Calculated properties

[r2SCAN+rVV10 and r2SCAN] Sr4SbAsO in I4mm, no. 107: band center of the strongest IR absorption = 331 cm-1, highest infrared intensity among the vibrational modes = 1307 km/mol, total integrated IR intensity = 3069 km/mol, max. polar LO freq. = 369 cm-1